Computed values

Formula	Space group	Functional	Result
PaSr<sub>2</sub>CsO<sub>5</sub>	Immm	r2SCAN shifted to the HSE06 gap	long-wavelength limit of the optical refractive index n<sub>∞</sub> 1.85; ε<sub>inf</sub> 3.41; real part of the complex refractive index at 589 nm 1.88; long-wavelength Δn 0.063; refractive-index anisotropy at 589 nm 0.067; V-number 42
C<sub>2</sub>H<sub>5</sub>ClN<sub>4</sub>	P2<sub>1</sub>/c	r2SCAN+rVV10 shifted to the HSE06 gap	long-wavelength limit of the optical refractive index n<sub>∞</sub> 1.66; ε<sub>inf</sub> 2.76; real part of the complex refractive index at 589 nm 1.68; long-wavelength Δn 0.165; refractive-index anisotropy at 589 nm 0.174; V-number 44
AgKCsP	P2<sub>1</sub>/m	r2SCAN+rVV10 shifted to the HSE06 gap	long-wavelength limit of the optical refractive index n<sub>∞</sub> 2.53; ε<sub>inf</sub> 6.42; real part of the complex refractive index at 589 nm 3.19; long-wavelength Δn 0.363; refractive-index anisotropy at 589 nm 1.284; direct absorption edge (α = 1 μm⁻¹) 1.98 eV
ScYLi<sub>2</sub>Se<sub>4</sub>	P2/m	r2SCAN shifted to the HSE06 gap	long-wavelength limit of the optical refractive index n<sub>∞</sub> 2.54; ε<sub>inf</sub> 6.43; real part of the complex refractive index at 589 nm 2.75; long-wavelength Δn 0.136; refractive-index anisotropy at 589 nm 0.209; direct absorption edge (α = 1 μm⁻¹) 3.08 eV
Sn<sub>2</sub>FeF<sub>6</sub>	P2<sub>1</sub>/c	r2SCAN+U shifted to the HSE06 gap	long-wavelength limit of the optical refractive index n<sub>∞</sub> 1.63; ε<sub>inf</sub> 2.67; real part of the complex refractive index at 589 nm 1.67; long-wavelength Δn 0.020; refractive-index anisotropy at 589 nm 0.024; V-number 26
BaZnSe<sub>2</sub>O<sub>6</sub>	P2<sub>1</sub>/c	r2SCAN shifted to the HSE06 gap	long-wavelength limit of the optical refractive index n<sub>∞</sub> 1.80; ε<sub>inf</sub> 3.24; real part of the complex refractive index at 589 nm 1.83; long-wavelength Δn 0.059; refractive-index anisotropy at 589 nm 0.062; V-number 39
NaPr2OsO6	P21/c	r2SCAN shifted to the HSE06 gap	long-wavelength limit of the optical refractive index n<sub>∞</sub> 2.14; ε<sub>inf</sub> 4.57; real part of the complex refractive index at 589 nm 2.22; long-wavelength Δn 0.081; refractive-index anisotropy at 589 nm 0.116; direct absorption edge (α = 1 μm⁻¹) 2.76 eV
CsAuN<sub>12</sub>	C2/c	r2SCAN shifted to the HSE06 gap	long-wavelength limit of the optical refractive index n<sub>∞</sub> 2.02; ε<sub>inf</sub> 4.07; real part of the complex refractive index at 589 nm 2.17; long-wavelength Δn 0.755; refractive-index anisotropy at 589 nm 0.960; direct absorption edge (α = 1 μm⁻¹) 2.82 eV